| crystal | space group | functional | shear modulus [GPa] | Young's modulus [GPa] | Poisson ratio | density [g/cm³] | hydrostatic bulk modulus [GPa] | universal anisotropy index |
|---|---|---|---|---|---|---|---|---|
| C8H18N10S2 | P-1 | r²SCAN+rVV10 | 5.7 | 15.4 | 0.35 | 1.55 | 16.1 | 1.5 |